Within HSE06+SOC, hole carriers in TeSe2 [C2] is found to have a Seebeck coefficient α for a doping density of 1e+18/cm³ at 900 K of 672 uV/K, a Seebeck coefficient α for a doping density of 1e+19/cm³ at 900 K of 492 uV/K, a Seebeck coefficient α for a doping density of 1e+20/cm³ at 900 K of 297 uV/K and a Seebeck coefficient α for a doping density of 1e+21/cm³ at 900 K of 118 uV/K.